First-principles data

r²SCAN run on ZnCu₂Pt₅Y₂ (P4/mbm) finished: convex hull distance ΔE_hull = 36 meV atom⁻¹, cohesive energy = 5.43 eV/atom, electronic DOS g(EF) = 0.34 per eV per atom, bare Sommerfeld coefficient = 8.0 mJ/(mol K²), theoretical density = 13.52 g/cm³, heat of formation with spin-orbit effects included = -0.809 eV/atom
r²SCAN run on PaCs₂F₇ (C2/c) finished: constant-volume heat capacity (Cv, 50 K) = 78 J/(mol K), constant-volume heat capacity (Cv, 100 K) = 138 J/(mol K), constant-volume heat capacity (Cv, 200 K) = 200 J/(mol K), constant-volume heat capacity (Cv, 298 K) = 224 J/(mol K), constant-volume heat capacity (Cv, 600 K) = 242 J/(mol K), constant-volume heat capacity (Cv, 1000 K) = 247 J/(mol K)
PBEsol+DMFT run on Y3CoAg2 (P4/mmm) finished: Sommerfeld coefficient = 21.420 mJ/(mol K²)
PET-MAD, harmonic, at constant volume, on a structure that the potential relaxed and DFT didn't run on AuCuSe (Pnma) finished: harmonic vibrational heat capacity at T = 298 K using a machine-learning force field (MLFF) = 72.0 J/(mol K)
r²SCAN run on BiFe₄Sb₁₂ (Im3̄) finished: convex hull distance ΔE_hull = 100 meV atom⁻¹, cohesive energy = 2.93 eV/atom, electronic DOS g(EF) = 0.29 per eV per atom, bare Sommerfeld coefficient = 11.7 mJ/(mol K²), theoretical density = 7.85 g/cm³, heat of formation with spin-orbit effects included = 0.092 eV/atom
r²SCAN+U run on CrMnSr₂O₆ (P4/mmm) finished: convex hull distance ΔE_hull = 39 meV atom⁻¹, electronic DOS g(EF) = 0.26 per eV per atom, bare Sommerfeld coefficient = 6.0 mJ/(mol K²), theoretical density = 5.68 g/cm³
PBEsol+DMFT run on Ti₂La₃N₆, slab cut parallel to the (101) plane, about 8 Å thick (on the ordered crystal's own axes), with Cr for the outermost Ti finished: Sommerfeld coefficient = 40.54 mJ/(mol K²)
r²SCAN run on BiIn₄N₃ (P4̄3m) finished: αV/3 (300 K) = 5.873 ×10⁻⁶ K⁻¹, macroscopic Grüneisen parameter at room temperature = 0.870, Cp(300 K) = 179.52 J/(mol K), entropy at 298.15 K = 261.12 J/(mol K)
PBEsol+DMFT run on BiNiIn₂AgSb (C2), at 4 GPa finished: Sommerfeld coefficient = 6.612 mJ/(mol K²)
r²SCAN run on ordered Mg₀.₄Cd₀.₆Te (I4̄m2) finished: frequency of the lowest Γ-point optical mode (negative values denote imaginary frequencies) = 29.88 cm-1, macroscopic Grüneisen parameter at room temperature = 0.491, Cp(300 K) = 48.10 J/(mol K), entropy at 298.15 K = 88.70 J/(mol K)
r²SCAN run on Ge(PO4)F (Pnma) finished: vibrational entropy S_vib at T = 50 K = 4.2 J/(mol K), vibrational entropy S_vib at T = 100 K = 21.0 J/(mol K), vibrational entropy S_vib at T = 200 K = 63.7 J/(mol K), vibrational entropy S_vib at T = 298 K = 102.9 J/(mol K), vibrational entropy S_vib at T = 600 K = 196.7 J/(mol K), vibrational entropy S_vib at T = 1000 K = 277.9 J/(mol K)
r²SCAN run on IrRuSrO₆ (P312) finished: vibrational entropy S_vib at T = 50 K = 17.1 J/(mol K), vibrational entropy S_vib at T = 100 K = 52.2 J/(mol K), vibrational entropy S_vib at T = 200 K = 122.4 J/(mol K), vibrational entropy S_vib at T = 298 K = 184.5 J/(mol K), vibrational entropy S_vib at T = 600 K = 318.6 J/(mol K), vibrational entropy S_vib at T = 1000 K = 428.4 J/(mol K)
r²SCAN+rVV10 run on CaBiAuSe3 (P21/m) finished: convex hull distance ΔE_hull = 95 meV atom⁻¹, cohesive energy = 3.66 eV/atom, electronic DOS g(EF) = 0.06 per eV per atom, bare Sommerfeld coefficient = 0.84 mJ/(mol K²), theoretical density = 7.76 g/cm³, heat of formation with spin-orbit effects included = -0.837 eV/atom
r²SCAN run on InLa₄ (P2₁/c) finished: convex hull distance ΔE_hull = 54 meV atom⁻¹, cohesive energy = 3.88 eV/atom, electronic DOS g(EF) = 1.08 per eV per atom, bare Sommerfeld coefficient = 12.80 mJ/(mol K²), theoretical density = 6.63 g/cm³
r²SCAN run on PtNiCo₁₄ (Amm2) finished: convex hull distance ΔE_hull = 37 meV atom⁻¹, cohesive energy = 4.78 eV/atom, electronic DOS g(EF) = 0.81 per eV per atom, bare Sommerfeld coefficient = 30.6 mJ/(mol K²), theoretical density = 10.18 g/cm³, heat of formation with spin-orbit effects included = 0.002 eV/atom
r²SCAN run on SnPt₄Sr₂Sb₃ (P4̄m2) finished: convex hull distance ΔE_hull = 17 meV atom⁻¹, cohesive energy = 4.58 eV/atom, electronic DOS g(EF) = 0.46 per eV per atom, bare Sommerfeld coefficient = 10.9 mJ/(mol K²), theoretical density = 10.29 g/cm³, heat of formation with spin-orbit effects included = -0.825 eV/atom
r²SCAN run on Sn₁₂Au₄Ca (Im3̄) finished: convex hull distance ΔE_hull = 41 meV atom⁻¹, cohesive energy = 3.38 eV/atom, electronic DOS g(EF) = 0.38 per eV per atom, bare Sommerfeld coefficient = 15.0 mJ/(mol K²), theoretical density = 8.39 g/cm³, heat of formation with spin-orbit effects included = -0.166 eV/atom
PBEsol+DMFT run on Mo2Si (P-62m) finished: Sommerfeld coefficient = 4.512 mJ/(mol K²)
r²SCAN+rVV10 run on BaSb₂F₁₂ (barium hexafluoroantimonate) (P1̄) finished: constant-volume heat capacity (Cv, 50 K) = 80 J/(mol K), constant-volume heat capacity (Cv, 100 K) = 164 J/(mol K), constant-volume heat capacity (Cv, 200 K) = 258 J/(mol K), constant-volume heat capacity (Cv, 298 K) = 304 J/(mol K), constant-volume heat capacity (Cv, 600 K) = 352 J/(mol K), constant-volume heat capacity (Cv, 1000 K) = 366 J/(mol K)
PBEsol+DMFT run on Ir₃Ru (P4/mmm), on the lattice of FeIr3 finished: Sommerfeld coefficient = 8.400 mJ/(mol K²)
r²SCAN run on Ir₂RhMn (I4̄m2) finished: convex hull distance ΔE_hull = 6 meV atom⁻¹, cohesive energy = 5.97 eV/atom, electronic DOS g(EF) = 0.90 per eV per atom, bare Sommerfeld coefficient = 8.52 mJ/(mol K²), theoretical density = 16.23 g/cm³, heat of formation with spin-orbit effects included = -0.252 eV/atom
PET-MAD, harmonic, on a structure that the potential relaxed and DFT didn't run on Y2MoN3 (C2/m) finished: edge ratio ν_high/ν_low of the lowest-lying vibrational band gap predicted by an ML potential (1 for a gapless spectrum) = 1.06, zero-point energy from a machine-learned potential = 58.0 meV atom⁻¹, harmonic lattice entropy at 298 K from ML force field phonons = 129.0 J/(mol K)
r²SCAN+rVV10 run on Bi₂GaLa₅ (Pbam) finished: convex hull distance ΔE_hull = 7 meV atom⁻¹, cohesive energy = 4.52 eV/atom, electronic DOS g(EF) = 0.83 per eV per atom, bare Sommerfeld coefficient = 15.68 mJ/(mol K²), theoretical density = 7.34 g/cm³, heat of formation with spin-orbit effects included = -0.851 eV/atom
r²SCAN run on AgPd₄Rh (Fddd) finished: convex hull distance ΔE_hull = 75 meV atom⁻¹, cohesive energy = 4.07 eV/atom, electronic DOS g(EF) = 0.71 per eV per atom, bare Sommerfeld coefficient = 10.02 mJ/(mol K²), theoretical density = 11.63 g/cm³
PBEsol+DMFT run on FeLa₂MgSe₆ (R3̄) finished: Sommerfeld coefficient = 44.32 mJ/(mol K²)
r²SCAN run on In₇Ir₂Ca (I4/mmm) finished: convex hull distance ΔE_hull = 33 meV atom⁻¹, cohesive energy = 3.67 eV/atom, electronic DOS g(EF) = 0.54 per eV per atom, bare Sommerfeld coefficient = 12.6 mJ/(mol K²), theoretical density = 8.95 g/cm³, heat of formation with spin-orbit effects included = -0.352 eV/atom
r²SCAN run on CeRu4As12 (Im-3) finished: convex hull distance ΔE_hull = 0.0 meV atom⁻¹, cohesive energy = 4.29 eV/atom, electronic DOS g(EF) = 0.05 per eV per atom, bare Sommerfeld coefficient = 2.0 mJ/(mol K²), theoretical density = 7.73 g/cm³
r²SCAN run on Sn₂AuLi₂ (I4₁/amd) finished: convex hull distance ΔE_hull = 0.0 meV atom⁻¹, cohesive energy = 3.09 eV/atom, electronic DOS g(EF) = 0.27 per eV per atom, bare Sommerfeld coefficient = 3.15 mJ/(mol K²), theoretical density = 7.18 g/cm³, heat of formation with spin-orbit effects included = -0.479 eV/atom
PBEsol+DMFT run on GaNiHf (I4mm) finished: Sommerfeld coefficient = 6.618 mJ/(mol K²)
r²SCAN run on CaCuAs (P-6m2) finished: convex hull distance ΔE_hull = 43 meV atom⁻¹, cohesive energy = 3.85 eV/atom, electronic DOS g(EF) = 0.26 per eV per atom, bare Sommerfeld coefficient = 1.80 mJ/(mol K²), theoretical density = 4.91 g/cm³
r²SCAN run on Al₄Pt₃PdLa₂ (P4̄m2) finished: convex hull distance ΔE_hull = 0.0 meV atom⁻¹, cohesive energy = 5.48 eV/atom, electronic DOS g(EF) = 0.72 per eV per atom, bare Sommerfeld coefficient = 16.9 mJ/(mol K²), theoretical density = 9.16 g/cm³, heat of formation with spin-orbit effects included = -1.138 eV/atom
PBEsol+DMFT run on Pt₂Rh₃Ir₂ (C2/m) finished: Sommerfeld coefficient = 25.844 mJ/(mol K²)